Crystal & Space group & System & Functional & Largest shift of a host atom [Å] \\
\hline
VNi2Al3 & P4/mmm & neutral N interstitial, 24-atom cell & DFT-r2SCAN & 0.073 \\
MgZr$_2$Al & No. 123 & Ar$_{i}^{×}$ defect, 36 atoms per supercell & DFT-r2SCAN & 0.391 \\
ordered MgSe$_{0.5}$Te$_{0.5}$ & No. 160 & Se$_{i}^{×}$ defect, 52 atoms per supercell & DFT-HSE06 & 1.225 \\